Calculated properties

Crystal & Symmetry & Method & Remark & Result \\
\hline
orthorhombic Co$_2$FeGe$_4$MnSc$_2$ & No. 21 & r²SCAN & not the ground state & unit-cell volume 308.9 Å³; number of formula units Z 2 \\
HRhS2 & Pmn21 & LDA & - & unit cell volume (Z = 2) 118.6 Å³ \\
orthorhombic Mo$_3$Ti$_5$ & No. 25 & PET-OMat-S (machine-learned potential) & - & unit cell volume 131.6 Å³; number of formula units Z 1 \\
tetragonal C$_5$Si$_4$Ti & No. 119 & PBEsol & - & conventional cell volume (20 atoms) 216.8 Å³; volume per atom 10.84 Å³ \\
calcite (CCaO$_3$) & - & RPBE & - & unit cell volume (hexagonal axes, 30 atoms) 396.3 Å³ \\
monoclinic Hg$_3$Se$_5$Zn$_2$ & No. 8 & PET-OMat-S (machine-learned potential) & - & conventional cell volume 553.9 Å³; number of formula units Z 2; volume per atom 27.70 Å³ \\
trigonal C$_3$Ta$_3$Ti$_2$W & No. 156 & r²SCAN & - & unit-cell volume (Z = 1) 119.3 Å³ \\
hexagonal LiSbSr & No. 187 & PBEsol & - & unit-cell volume 83.42 Å³; number of atoms in the cell 3; volume per atom 27.81 Å³ \\
trigonal Cd$_8$OS$_7$ & No. 156 & WC & - & cell volume (16 atoms) 378.0 Å³; volume per atom 23.63 Å³ \\
AlB7N8 & Pmm2 & optB88-vdW & - & unit-cell volume (Z = 1) 154.0 Å³; volume per atom 9.626 Å³ \\
orthorhombic Si$_4$TiW$_2$Zr & No. 25 & r²SCAN & - & cell volume 124.8 Å³; number of atoms in the cell 8; volume per atom 15.60 Å³ \\
cubic Al$_3$Ti & - & OFR2 & - & unit cell volume (4 atoms) 61.32 Å³ \\
monoclinic Cl$_8$TaY & No. 3 & PBE+D3(BJ) & - & unit cell volume (Z = 1) 279.3 Å³ \\
rhombohedral CLiNO & No. 148 & PBEsol & - & unit-cell volume (hexagonal axes, 72 atoms) 939.5 Å³ \\
tetragonal O$_9$Pb$_3$SnTi$_2$ & No. 123 & MACE-MPA-0 (machine-learned potential) & - & unit cell volume (Z = 1) 195.5 Å³ \\
CaFeScO4 & P4122 & r²SCAN+U & - & volume of the unit cell 349.4 Å³; number of formula units Z 4 \\
orthorhombic C$_5$Hf$_2$NbTi$_2$ & No. 44 & PBEsol & - & unit-cell volume 221.4 Å³; number of formula units Z 2 \\
triclinic NaNbSi$_2$O$_7$·3H$_2$O & No. 1 & r²SCAN & - & volume of the conventional unit cell (40 atoms) 392.4 Å³ \\
InAl7N5P3 & Pm & HSE06 & - & unit cell volume 227.8 Å³; number of formula units Z 1; volume per atom 14.24 Å³ \\
rhombohedral AsCaS$_3$ & No. 148 & r²SCAN+D3(BJ) & - & unit cell volume (hexagonal axes, 30 atoms) 741.2 Å³ \\
tetragonal Cl$_5$Cs$_2$MoO & No. 107 & r²SCAN & - & unit cell volume (Z = 2) 543.5 Å³ \\
monoclinic CdH$_4$O$_4$P$_2$ & No. 15 & r²SCAN+rVV10 & - & unit cell volume (44 atoms) 514.8 Å³ \\
MgBe2Se3 & Cmc21 & HSE06 & - & conventional cell volume (Z = 4) 474.0 Å³; volume per atom 19.75 Å³ \\
BaTiS3 & R-3c & vdW-DF-C09 & - & unit-cell volume (hexagonal axes, 30 atoms) 655.4 Å³ \\
orthorhombic NbSi$_2$ & No. 63 & HSE06 & - & unit-cell volume (Z = 4) 178.0 Å³ \\
monoclinic AlBiO$_6$Sr$_2$ & No. 14 & r²SCAN+rVV10 & - & cell volume V (Z = 2) 248.4 Å³; volume per atom 12.42 Å³ \\
tetragonal CN$_2$Zr$_3$ & No. 139 & PBE & - & unit cell volume 149.5 Å³; number of formula units Z 2; volume per atom 12.46 Å³ \\
monoclinic HfSSe$_2$ & No. 11 & r²SCAN+rVV10 & - & volume of the unit cell 178.3 Å³; number of formula units Z 2 \\
hexagonal IrPt$_3$Si$_2$ & No. 189 & r²SCAN & - & cell volume V 259.7 Å³; number of atoms in the cell 18 \\
monoclinic Fe$_2$(OH)$_2$F$_4$·3H$_2$O & No. 5 & r²SCAN+U+rVV10 & - & cell volume (38 atoms) 365.2 Å³; volume per atom 9.610 Å³ \\
trigonal Li$_2$NaP$_2$Sc & No. 164 & r²SCAN & - & cell volume 100.5 Å³; number of atoms in the cell 6 \\
trigonal LaO$_3$Y & No. 156 & WC & - & cell volume 73.26 Å³; number of formula units Z 1 \\